Simulation summary

Calculations on the (111) surface of B2 RhAl (Pm-3m) (ending in Al over Rh) with DFT-r2SCAN yield a work function of 4.6 eV.
With DFT-r2SCAN, we obtain for VNiP(100) (#62) (V-terminated, with Ni beneath) a work function of 3.6 eV.
Calculations on TiAl3-type TaNi<sub>3</sub>(111) (NSP calculation) with DFT-r2SCAN yield a work function of 4.5 eV.
Calculations on the (010) surface of Cr4AlB6 (Cmmm) (ending in Cr over B) with DFT-r2SCAN yield a work function of 4.1 eV.
With PBEsol+SOC, we obtain for Ti<sub>2</sub>VSn(110) (#123) (film thickness 4.7 Å) a work function of 4.6 eV.
With r²SCAN+D3(BJ), we obtain for the (110) surface of TiPdSi (Pnma) (9.7 Å film) a work function of 4.1 eV.
With DFT-r2SCAN, we obtain for NpCu<sub>4</sub>Al<sub>8</sub>(100) (#139) (Al-terminated, with Al and 4 Cu beneath) a work function of 4.5 eV.
Calculations on the (11-21) surface of Sc2TaB6 (P6/mmm) with r²SCAN+rVV10 yield a work function of 4.2 eV.
Calculations on PuMoB<sub>4</sub>(100) (#55) (B-terminated, with PuMoB<sub>2</sub> beneath) with DFT-r2SCAN yield a work function of 3.8 eV.
With DFT-r2SCAN, we obtain for TaV<sub>2</sub>C(001) (#63) (V-terminated, with V beneath) a work function of 4.0 eV.
With DFT-PBEsol, we obtain for MgScAu<sub>2</sub>(110) (#225) (film thickness 11.7 Å) a work function of 3.9 eV.
With DFT-r2SCAN, we obtain for the (113) surface of Pd5CdP (P4/mmm) a work function of 4.7 eV.